At the HSE06 + SOC level, conduction electrons in Al4CO4 in Cmc2_1 shows a 600 K Seebeck coefficient when doped to 1e+18 carriers per cubic centimeter of -464 uV/K, a 600 K Seebeck coefficient when doped to 1e+19 carriers per cubic centimeter of -270 uV/K and a 600 K Seebeck coefficient when doped to 1e+20 carriers per cubic centimeter of -104 uV/K.
According to HSE06 + SOC, conduction electrons in RuTaAs in F-43m has a 600 K Seebeck coefficient when doped to 1e+18 carriers per cubic centimeter of -565 uV/K, a 600 K Seebeck coefficient when doped to 1e+19 carriers per cubic centimeter of -368 uV/K, a 600 K Seebeck coefficient when doped to 1e+20 carriers per cubic centimeter of -188 uV/K and a 600 K Seebeck coefficient when doped to 1e+21 carriers per cubic centimeter of -93 uV/K.
At the HSE06 + SOC level, holes in the valence band of IrAsP in P2_1/c shows a 600 K Seebeck coefficient when doped to 1e+18 carriers per cubic centimeter of 564 uV/K, a 600 K Seebeck coefficient when doped to 1e+19 carriers per cubic centimeter of 368 uV/K, a 600 K Seebeck coefficient when doped to 1e+20 carriers per cubic centimeter of 191 uV/K and a 600 K Seebeck coefficient when doped to 1e+21 carriers per cubic centimeter of 90 uV/K.
At the r2SCAN + SOC level, conduction electrons in GeTa2O6 in Cc shows a 600 K Seebeck coefficient when doped to 1e+18 carriers per cubic centimeter of -759 uV/K, a 600 K Seebeck coefficient when doped to 1e+19 carriers per cubic centimeter of -561 uV/K, a 600 K Seebeck coefficient when doped to 1e+20 carriers per cubic centimeter of -362 uV/K and a 600 K Seebeck coefficient when doped to 1e+21 carriers per cubic centimeter of -165 uV/K.
According to r2SCAN + SOC, conduction electrons in InLaTeO6 in P-31c has a 600 K Seebeck coefficient when doped to 1e+18 carriers per cubic centimeter of -496 uV/K, a 600 K Seebeck coefficient when doped to 1e+19 carriers per cubic centimeter of -301 uV/K and a 600 K Seebeck coefficient when doped to 1e+20 carriers per cubic centimeter of -129 uV/K.
At the r2SCAN + SOC level, conduction electrons in AlInZn3O6 in R3m shows a 600 K Seebeck coefficient when doped to 1e+18 carriers per cubic centimeter of -420 uV/K, a 600 K Seebeck coefficient when doped to 1e+19 carriers per cubic centimeter of -229 uV/K and a 600 K Seebeck coefficient when doped to 1e+20 carriers per cubic centimeter of -78 uV/K.
At the HSE06 + SOC level, electrons in K3(CO3)F in R-3c shows a 600 K Seebeck coefficient when doped to 1e+18 carriers per cubic centimeter of -513 uV/K, a 600 K Seebeck coefficient when doped to 1e+19 carriers per cubic centimeter of -317 uV/K and a 600 K Seebeck coefficient when doped to 1e+20 carriers per cubic centimeter of -138 uV/K.
At the r2SCAN + SOC level, electrons in Ba2TiSe2S2 in I4/mmm (remark: The undoped crystal's own electrons and holes change the coefficient by 10 μV/K or more up to 10¹⁹ per cm³ at 300 K, up to 10²⁰ at 600 K and up to 10²⁰ at 900 K, and the second set's often at heavier doping and lower temperature too. Those values hang on the overlap, and on giving electrons and holes the same relaxation time. r2SCAN can close a real gap. HSE06 gives these bands a gap of 0.36 eV) shows a 600 K Seebeck coefficient when doped to 1e+18 carriers per cubic centimeter of -49 uV/K, a 600 K Seebeck coefficient when doped to 1e+19 carriers per cubic centimeter of -58 uV/K and a 600 K Seebeck coefficient when doped to 1e+20 carriers per cubic centimeter of -84 uV/K.
According to HSE06 + SOC, holes in Zr2ON2 in P1 has a 600 K Seebeck coefficient when doped to 1e+18 carriers per cubic centimeter of 676 uV/K, a 600 K Seebeck coefficient when doped to 1e+19 carriers per cubic centimeter of 478 uV/K, a 600 K Seebeck coefficient when doped to 1e+20 carriers per cubic centimeter of 282 uV/K and a 600 K Seebeck coefficient when doped to 1e+21 carriers per cubic centimeter of 97 uV/K.
According to r2SCAN + SOC, holes in the valence band of ZnK2F4 in I4/mmm has a 600 K Seebeck coefficient when doped to 1e+18 carriers per cubic centimeter of 683 uV/K, a 600 K Seebeck coefficient when doped to 1e+19 carriers per cubic centimeter of 485 uV/K, a 600 K Seebeck coefficient when doped to 1e+20 carriers per cubic centimeter of 291 uV/K and a 600 K Seebeck coefficient when doped to 1e+21 carriers per cubic centimeter of 141 uV/K.
At the HSE06 + SOC level, conduction electrons in SnNa4O3 in Cc shows a 600 K Seebeck coefficient when doped to 1e+18 carriers per cubic centimeter of -640 uV/K, a 600 K Seebeck coefficient when doped to 1e+19 carriers per cubic centimeter of -442 uV/K, a 600 K Seebeck coefficient when doped to 1e+20 carriers per cubic centimeter of -244 uV/K and a 600 K Seebeck coefficient when doped to 1e+21 carriers per cubic centimeter of -78 uV/K.
At the HSE06 + SOC level, conduction electrons in SnCdSbP in Cc shows a 600 K Seebeck coefficient when doped to 1e+18 carriers per cubic centimeter of -227 uV/K and a 600 K Seebeck coefficient when doped to 1e+19 carriers per cubic centimeter of -89 uV/K.
At the HSE06 + SOC level, conduction electrons in orthorhombic KSCN shows a 600 K Seebeck coefficient when doped to 1e+18 carriers per cubic centimeter of -654 uV/K, a 600 K Seebeck coefficient when doped to 1e+19 carriers per cubic centimeter of -456 uV/K, a 600 K Seebeck coefficient when doped to 1e+20 carriers per cubic centimeter of -265 uV/K and a 600 K Seebeck coefficient when doped to 1e+21 carriers per cubic centimeter of -106 uV/K.
At the r2SCAN + SOC level, conduction electrons in HfLa2N2Se2 in I4/mmm (remark: The undoped crystal's own electrons and holes change the coefficient by 10 μV/K or more up to 10¹⁸ per cm³ at 900 K, and the second set's often at heavier doping and lower temperature too. Those values hang on the gap, and on giving electrons and holes the same relaxation time. r2SCAN usually makes a gap too narrow. HSE06 gives these bands a gap of 1.59 eV) shows a 600 K Seebeck coefficient when doped to 1e+18 carriers per cubic centimeter of -546 uV/K, a 600 K Seebeck coefficient when doped to 1e+19 carriers per cubic centimeter of -349 uV/K, a 600 K Seebeck coefficient when doped to 1e+20 carriers per cubic centimeter of -161 uV/K and a 600 K Seebeck coefficient when doped to 1e+21 carriers per cubic centimeter of -73 uV/K.
According to r2SCAN + SOC, conduction electrons in CuP10 in P-1 (remark: The undoped crystal's own electrons and holes change the coefficient by 10 μV/K or more up to 10¹⁸ per cm³ at 900 K, and the second set's often at heavier doping and lower temperature too. Those values hang on the gap, and on giving electrons and holes the same relaxation time. r2SCAN usually makes a gap too narrow. HSE06 gives these bands a gap of 1.67 eV) has a 600 K Seebeck coefficient when doped to 1e+18 carriers per cubic centimeter of -628 uV/K, a 600 K Seebeck coefficient when doped to 1e+19 carriers per cubic centimeter of -430 uV/K, a 600 K Seebeck coefficient when doped to 1e+20 carriers per cubic centimeter of -235 uV/K and a 600 K Seebeck coefficient when doped to 1e+21 carriers per cubic centimeter of -67 uV/K.
At the r2SCAN + SOC level, conduction electrons in MgSe2O5 in Pbcn shows a 600 K Seebeck coefficient when doped to 1e+18 carriers per cubic centimeter of -619 uV/K, a 600 K Seebeck coefficient when doped to 1e+19 carriers per cubic centimeter of -421 uV/K, a 600 K Seebeck coefficient when doped to 1e+20 carriers per cubic centimeter of -228 uV/K and a 600 K Seebeck coefficient when doped to 1e+21 carriers per cubic centimeter of -70 uV/K.
At the r2SCAN + SOC level, holes in Mg4Se3S in Pmn21 shows a 600 K Seebeck coefficient when doped to 1e+18 carriers per cubic centimeter of 688 uV/K, a 600 K Seebeck coefficient when doped to 1e+19 carriers per cubic centimeter of 490 uV/K, a 600 K Seebeck coefficient when doped to 1e+20 carriers per cubic centimeter of 297 uV/K and a 600 K Seebeck coefficient when doped to 1e+21 carriers per cubic centimeter of 126 uV/K.
At the r2SCAN + SOC level, conduction electrons in TiCu2Te3 in C2/m (remark: The undoped crystal's own electrons and holes change the coefficient by 10 μV/K or more up to 10²⁰ per cm³ at 300 K, up to 10²⁰ at 600 K and up to 10²¹ at 900 K, and the second set's often at heavier doping and lower temperature too. Those values, of which some even have their sign reversed, hang on the overlap, and on giving electrons and holes the same relaxation time. r2SCAN can close a real gap) shows a 600 K Seebeck coefficient when doped to 1e+18 carriers per cubic centimeter of 19 uV/K, a 600 K Seebeck coefficient when doped to 1e+19 carriers per cubic centimeter of 13 uV/K, a 600 K Seebeck coefficient when doped to 1e+20 carriers per cubic centimeter of -50 uV/K and a 600 K Seebeck coefficient when doped to 1e+21 carriers per cubic centimeter of -53 uV/K.
According to r2SCAN + SOC, conduction electrons in TeS2 in C2 (remark: The undoped crystal's own electrons and holes change the coefficient by 10 μV/K or more up to 10¹⁸ per cm³ at 900 K, and the second set's often at heavier doping and lower temperature too. Those values hang on the gap, and on giving electrons and holes the same relaxation time. r2SCAN usually makes a gap too narrow. HSE06 gives these bands a gap of 1.77 eV) has a 600 K Seebeck coefficient when doped to 1e+18 carriers per cubic centimeter of -625 uV/K, a 600 K Seebeck coefficient when doped to 1e+19 carriers per cubic centimeter of -428 uV/K, a 600 K Seebeck coefficient when doped to 1e+20 carriers per cubic centimeter of -245 uV/K and a 600 K Seebeck coefficient when doped to 1e+21 carriers per cubic centimeter of -110 uV/K.
According to HSE06 + SOC, conduction electrons in SnTi4O10 in P-1 has a 600 K Seebeck coefficient when doped to 1e+18 carriers per cubic centimeter of -683 uV/K, a 600 K Seebeck coefficient when doped to 1e+19 carriers per cubic centimeter of -485 uV/K, a 600 K Seebeck coefficient when doped to 1e+20 carriers per cubic centimeter of -293 uV/K and a 600 K Seebeck coefficient when doped to 1e+21 carriers per cubic centimeter of -134 uV/K.
According to r2SCAN + SOC, conduction electrons in InMgDy in P-62m (remark: The undoped crystal's own electrons and holes change the coefficient by 10 μV/K or more up to 10²¹ per cm³ at 300 K, up to 10²¹ at 600 K and up to 10²¹ at 900 K, and the second set's often at heavier doping and lower temperature too. Those values hang on the overlap, and on giving electrons and holes the same relaxation time. r2SCAN can close a real gap. In the DFT code and without spin-orbit coupling, HSE06 gives these bands no gap) has a 600 K Seebeck coefficient when doped to 1e+18 carriers per cubic centimeter of -27 uV/K, a 600 K Seebeck coefficient when doped to 1e+19 carriers per cubic centimeter of -27 uV/K, a 600 K Seebeck coefficient when doped to 1e+20 carriers per cubic centimeter of -28 uV/K and a 600 K Seebeck coefficient when doped to 1e+21 carriers per cubic centimeter of -32 uV/K.
At the r2SCAN + SOC level, holes in the valence band of NaCs2AsO4 in P2_1/m (remark: The holes are so heavy that they may hop rather than move in bands, which the calculation assumes) shows a 600 K Seebeck coefficient when doped to 1e+18 carriers per cubic centimeter of 852 uV/K, a 600 K Seebeck coefficient when doped to 1e+19 carriers per cubic centimeter of 653 uV/K, a 600 K Seebeck coefficient when doped to 1e+20 carriers per cubic centimeter of 455 uV/K and a 600 K Seebeck coefficient when doped to 1e+21 carriers per cubic centimeter of 260 uV/K.
At the r2SCAN + SOC level, electrons in Li2Sb in P-62c (remark: The undoped crystal's own electrons and holes change the coefficient by 10 μV/K or more up to 10²¹ per cm³ at 300 K, up to 10²⁰ at 600 K and up to 10²⁰ at 900 K, and the second set's often at heavier doping and lower temperature too. Those values, of which some even have their sign reversed, hang on the overlap, and on giving electrons and holes the same relaxation time. r2SCAN can close a real gap. HSE06 gives these bands no gap) shows a 600 K Seebeck coefficient when doped to 1e+18 carriers per cubic centimeter of 0 uV/K, a 600 K Seebeck coefficient when doped to 1e+19 carriers per cubic centimeter of 0 uV/K, a 600 K Seebeck coefficient when doped to 1e+20 carriers per cubic centimeter of -1 uV/K and a 600 K Seebeck coefficient when doped to 1e+21 carriers per cubic centimeter of -27 uV/K.
According to HSE06 + SOC, conduction electrons in SnInScF6 in P3m1 has a 600 K Seebeck coefficient when doped to 1e+18 carriers per cubic centimeter of -593 uV/K, a 600 K Seebeck coefficient when doped to 1e+19 carriers per cubic centimeter of -397 uV/K, a 600 K Seebeck coefficient when doped to 1e+20 carriers per cubic centimeter of -218 uV/K and a 600 K Seebeck coefficient when doped to 1e+21 carriers per cubic centimeter of -113 uV/K.
According to r2SCAN + SOC, holes in the valence band of PbGaO4B in Pnma has a 600 K Seebeck coefficient when doped to 1e+18 carriers per cubic centimeter of 702 uV/K, a 600 K Seebeck coefficient when doped to 1e+19 carriers per cubic centimeter of 503 uV/K, a 600 K Seebeck coefficient when doped to 1e+20 carriers per cubic centimeter of 306 uV/K and a 600 K Seebeck coefficient when doped to 1e+21 carriers per cubic centimeter of 118 uV/K.
At the HSE06 + SOC level, holes in the valence band of Ga2TeSe2 in I4_1md shows a 600 K Seebeck coefficient when doped to 1e+18 carriers per cubic centimeter of 557 uV/K, a 600 K Seebeck coefficient when doped to 1e+19 carriers per cubic centimeter of 363 uV/K, a 600 K Seebeck coefficient when doped to 1e+20 carriers per cubic centimeter of 196 uV/K and a 600 K Seebeck coefficient when doped to 1e+21 carriers per cubic centimeter of 98 uV/K.
At the r2SCAN + SOC level, conduction electrons in stannite-type SnMgCu2S4 (remark: The undoped crystal's own electrons and holes change the coefficient by 10 μV/K or more up to 10¹⁸ per cm³ at 900 K, and the second set's often at heavier doping and lower temperature too. Those values hang on the gap, and on giving electrons and holes the same relaxation time. r2SCAN usually makes a gap too narrow. HSE06 gives these bands a gap of 1.47 eV) shows a 600 K Seebeck coefficient when doped to 1e+18 carriers per cubic centimeter of -368 uV/K, a 600 K Seebeck coefficient when doped to 1e+19 carriers per cubic centimeter of -189 uV/K and a 600 K Seebeck coefficient when doped to 1e+20 carriers per cubic centimeter of -73 uV/K.
At the r2SCAN + SOC level, conduction electrons in ZnNa2Ge2S6 in Cc shows a 600 K Seebeck coefficient when doped to 1e+18 carriers per cubic centimeter of -616 uV/K, a 600 K Seebeck coefficient when doped to 1e+19 carriers per cubic centimeter of -418 uV/K, a 600 K Seebeck coefficient when doped to 1e+20 carriers per cubic centimeter of -223 uV/K and a 600 K Seebeck coefficient when doped to 1e+21 carriers per cubic centimeter of -48 uV/K.
According to r2SCAN + SOC, conduction electrons in In4CuAg3Te8 in P-4 (remark: The undoped crystal's own electrons and holes change the coefficient by 10 μV/K or more up to 10¹⁸ per cm³ at 600 K and up to 10¹⁸ at 900 K, and the second set's often at heavier doping and lower temperature too. Those values hang on the gap, and on giving electrons and holes the same relaxation time. r2SCAN usually makes a gap too narrow. HSE06 gives these bands a gap of 0.77 eV) has a 600 K Seebeck coefficient when doped to 1e+18 carriers per cubic centimeter of -226 uV/K and a 600 K Seebeck coefficient when doped to 1e+19 carriers per cubic centimeter of -99 uV/K.
According to r2SCAN + SOC, conduction electrons in ZnCaSrN2 in I4mm (remark: The undoped crystal's own electrons and holes change the coefficient by 10 μV/K or more up to 10¹⁸ per cm³ at 900 K, and the second set's often at heavier doping and lower temperature too. Those values hang on the gap, and on giving electrons and holes the same relaxation time. r2SCAN usually makes a gap too narrow. HSE06 gives these bands a gap of 1.68 eV) has a 600 K Seebeck coefficient when doped to 1e+18 carriers per cubic centimeter of -748 uV/K, a 600 K Seebeck coefficient when doped to 1e+19 carriers per cubic centimeter of -550 uV/K, a 600 K Seebeck coefficient when doped to 1e+20 carriers per cubic centimeter of -354 uV/K and a 600 K Seebeck coefficient when doped to 1e+21 carriers per cubic centimeter of -172 uV/K.
According to HSE06 + SOC, conduction electrons in RbH5P2O8 in C2/c has a 600 K Seebeck coefficient when doped to 1e+18 carriers per cubic centimeter of -497 uV/K, a 600 K Seebeck coefficient when doped to 1e+19 carriers per cubic centimeter of -302 uV/K and a 600 K Seebeck coefficient when doped to 1e+20 carriers per cubic centimeter of -127 uV/K.
At the r2SCAN + SOC level, holes in SrGeSe2 in Pmc21 (remark: The undoped crystal's own electrons and holes change the coefficient by 10 μV/K or more up to 10¹⁸ per cm³ at 900 K, and the second set's often at heavier doping and lower temperature too. Those values hang on the gap, and on giving electrons and holes the same relaxation time. r2SCAN usually makes a gap too narrow. HSE06 gives these bands a gap of 1.07 eV) shows a 600 K Seebeck coefficient when doped to 1e+18 carriers per cubic centimeter of 618 uV/K, a 600 K Seebeck coefficient when doped to 1e+19 carriers per cubic centimeter of 422 uV/K, a 600 K Seebeck coefficient when doped to 1e+20 carriers per cubic centimeter of 241 uV/K and a 600 K Seebeck coefficient when doped to 1e+21 carriers per cubic centimeter of 111 uV/K.